First-principles data

Calculations on HfPtAl (P-62m) with r²SCAN yield a plasma frequency of 3.5 eV, a Fermi velocity v_F (rms) of 0.34 ×10⁶ m/s, a logarithmic average phonon frequency ω_log of 12 meV, an Allen–Dynes root-mean-square phonon frequency ω_2 of 16 meV, an Eliashberg function moment 2∫ω α²F(ω) dω of 180 meV² and a phonon energy at 50% of the integrated e-ph coupling strength λ of 12 meV.